DFT results

SiGe [P63/mmc, hexagonal] / GFN1-xTB (tight binding) / unit cell volume: 74.33 Å³ / number of atoms in the cell: 4
Sr2Rh4Ga3Sn [P-4m2, tetragonal] / DFT-r2SCAN / cell volume: 197.9 Å³ / number of atoms in the cell: 10 / volume per atom: 19.79 Å³
K2Na2OBr2 [I4/mmm] / DFT-PBE / volume of the conventional unit cell: 414.5 Å³ / number of formula units Z: 2
HfN [P63/mmc, hexagonal] / DFT (LDA) / unit cell volume (4 atoms): 46.24 Å³
Hg3Mg3ZnSe7 [R3, rhombohedral] / DFT-HSE06 / volume of the unit cell (hexagonal axes, 42 atoms): 1139 Å³ / volume per atom: 27.12 Å³
rock-salt GeTe / MACE-MPA-0 (machine-learned potential) / unit-cell volume (8 atoms): 217.0 Å³
In2GeHfO7 [Cm, monoclinic] / DFT-PBE / unit cell volume: 324.6 Å³ / number of atoms in the cell: 22
AgMnS2 [P63/mmc, hexagonal] / DFT-PBEsol / cell volume V: 133.6 Å³ / number of formula units Z: 2 / volume per atom: 16.70 Å³
NbTi2Te2Se4 [C2/m, monoclinic] / rVV10 / cell volume V: 451.4 Å³ / number of formula units Z: 2 / volume per atom: 25.08 Å³
Ge7Sn [P3m1] / GFN1-xTB (tight binding) / volume of the unit cell (8 atoms): 201.7 Å³
tetrataenite (FeNi) / EAM (force field) / volume of the unit cell: 20.64 Å³ / number of formula units Z: 1 / volume per atom: 10.32 Å³
MnF3 [Pnma] / r2SCAN+U / volume of the conventional unit cell (Z = 4): 209.1 Å³ / volume per atom: 13.07 Å³
Na5HF4 [C2/m] / DFT-PBEsol / conventional cell volume: 254.6 Å³ / number of atoms in the cell: 20
ScTa3 [P63/mmc, hexagonal] / DFT-PBEsol / conventional cell volume: 152.5 Å³ / number of formula units Z: 2 / volume per atom: 19.07 Å³
MgCr2Cl6 [C2/m, monoclinic] / r2SCAN+rVV10 / cell volume V (18 atoms): 398.4 Å³
BiSbO4 [I41/a] / HISS / unit cell volume: 320.2 Å³ / number of atoms in the cell: 24 / volume per atom: 13.34 Å³
mullite-type Bi2Fe4O9 / r2SCAN+U / volume of the unit cell (Z = 2): 410.4 Å³
Cs2PdCl4 [P4/mmm] / DFT-PBE / cell volume V (Z = 1): 275.7 Å³
Pt2AuZn [Pmm2] / rMS-RPBEl / unit cell volume (4 atoms): 60.89 Å³
LiMn2S4 [Fd-3m, cubic] / AM05 / cell volume (Z = 8): 919.5 Å³
CuCr4VS8 [Cm, monoclinic] / DFT-r2SCAN / unit-cell volume (28 atoms): 476.8 Å³ / volume per atom: 17.03 Å³
trigonal Se [P3121] / rev-vdW-DF2 / volume of the conventional unit cell (3 atoms): 77.08 Å³ / volume per atom: 25.69 Å³
O3-NaCoO2 [R-3m] / PET-OMat-S (machine-learned potential) / unit cell volume (hexagonal axes): 115.4 Å³ / number of formula units Z: 3
KCuO [Cmcm, orthorhombic] / DFT-PBEsol / unit cell volume: 252.5 Å³ / number of atoms in the cell: 12